First-principles data

Within r²SCAN+rVV10 shifted to the HSE06 gap, carlinite (Tl2S) is found to have a long-wavelength limit of the optical refractive index n∞ of 3.43, a high-frequency dielectric constant of 11.8, a real refractive index (589 nm) of 4.40, a birefringence in the long-wavelength limit of 0.102, a refractive-index anisotropy at 589 nm of 0.347 and a direct-transition absorption onset at α = 1 × 10⁴ cm⁻¹ of 1.55 eV.